Calculated properties

[r2SCAN meta-GGA] orthorhombic SrGa2O4 in Ama2: d_NN(Ga–O) = 1.83 Å, d_NN(Sr–O) = 2.48 Å